First-principles data

When Ca3Zn2Ga in P4/mmm is calculated with r2SCAN, the absolute value of eQV_zz/h at the gallium nucleus is 11.6 MHz and the highest-frequency Ga NQR line is 5.79 MHz.
We ran r2SCAN on LaScSi4 in Pbam, No. 55 and found that its absolute value of eQV_zz/h at the scandium nucleus is 2.18 MHz and its highest-frequency Sc NQR line is 0.467 MHz.
When LiPaPd2As2 in P-3m1, No. 164 is calculated with r2SCAN, the absolute value of eQV_zz/h at the arsenic nucleus is 34.7 MHz and the highest-frequency As NQR line is 17.4 MHz.
We ran r2SCAN on CuCrTiS4 in P2/m, No. 10 and found that its absolute value of eQV_zz/h at the titanium nucleus is 8.39 MHz and its highest-frequency Ti NQR line is 1.74 MHz.
We ran r2SCAN on Chevrel-phase BiMo6Se8 and found that its absolute value of eQV_zz/h at the molybdenum nucleus is 1.49 MHz and its highest-frequency Mo NQR line is 0.404 MHz.
When Pd3In2Ga2 in Immm is calculated with r2SCAN, the absolute value of eQV_zz/h at the gallium nucleus is 33.0 MHz and the highest-frequency Ga NQR line is 18.4 MHz.
When Ca2MgAu3Ga4 in P-4m2, No. 115 is calculated with r2SCAN, the absolute value of eQV_zz/h at the magnesium nucleus is 2.64 MHz and the highest-frequency Mg NQR line is 0.791 MHz.
When VRh2Zn in Pmmm, No. 47 is calculated with r2SCAN, the absolute value of eQV_zz/h at the zinc nucleus is 1.80 MHz and the highest-frequency Zn NQR line is 0.522 MHz.
When La4NBrCl4 in C2/m, No. 12 is calculated with r²SCAN+rVV10, the absolute value of eQV_zz/h at the bromine nucleus is 85.4 MHz and the highest-frequency Br NQR line is 45.8 MHz.
When Rb2NiPu3O12 in P-1, No. 2 is calculated with r²SCAN+U, the absolute value of eQV_zz/h at the nickel nucleus is 3.32 MHz and the highest-frequency Ni NQR line is 1.78 MHz.
We ran r²SCAN+rVV10 on C14H15NO3S in P2_1, No. 4 and found that its absolute value of eQV_zz/h at the sulfur nucleus is 5.80 MHz and its highest-frequency S NQR line is 2.95 MHz.
When InBi in P63/m is calculated with r²SCAN+rVV10, the absolute value of eQV_zz/h at the bismuth nucleus is 67.6 MHz and the highest-frequency Bi NQR line is 10.7 MHz.